First-principles data

We ran r²SCAN on spinel Lu2MgS4 and found that its vibrational Helmholtz free energy at 50 K is 37 meV atom⁻¹, its vibrational Helmholtz free energy at 100 K is 34 meV atom⁻¹, its vibrational Helmholtz free energy at 200 K is 17 meV atom⁻¹, its vibrational Helmholtz free energy at 298 K is -9 meV atom⁻¹, its vibrational Helmholtz free energy at 600 K is -133 meV atom⁻¹ and its vibrational Helmholtz free energy at 1000 K is -355 meV atom⁻¹. When monoclinic Rb4Fe2O5 (C2/c) is calculated with r2SCAN+U, the vibrational Helmholtz free energy at 50 K is 43 meV atom⁻¹, the vibrational Helmholtz free energy at 100 K is 39 meV atom⁻¹, the vibrational Helmholtz free energy at 200 K is 19 meV atom⁻¹, the vibrational Helmholtz free energy at 298 K is -10 meV atom⁻¹, the vibrational Helmholtz free energy at 600 K is -138 meV atom⁻¹ and the vibrational Helmholtz free energy at 1000 K is -366 meV atom⁻¹. When orthorhombic YCu2 (Imma) is calculated with r²SCAN, the vibrational Helmholtz free energy at 50 K is 24 meV atom⁻¹, the vibrational Helmholtz free energy at 100 K is 19 meV atom⁻¹, the vibrational Helmholtz free energy at 200 K is -4 meV atom⁻¹, the vibrational Helmholtz free energy at 298 K is -39 meV atom⁻¹, the vibrational Helmholtz free energy at 600 K is -189 meV atom⁻¹ and the vibrational Helmholtz free energy at 1000 K is -447 meV atom⁻¹. We ran r2SCAN+rVV10 on monoclinic C14H14MnN2O5S2 (C2/c) and found that its vibrational Helmholtz free energy at 50 K is 194 meV atom⁻¹, its vibrational Helmholtz free energy at 100 K is 193 meV atom⁻¹, its vibrational Helmholtz free energy at 200 K is 187 meV atom⁻¹, its vibrational Helmholtz free energy at 298 K is 177 meV atom⁻¹, its vibrational Helmholtz free energy at 600 K is 126 meV atom⁻¹ and its vibrational Helmholtz free energy at 1000 K is 19 meV atom⁻¹.